Computed values

rhombohedral ZnInAsS in R3m, #160 / SevenNet-0 (machine-learned potential) / unit cell volume (hexagonal axes, Z = 3) 304.8 Å³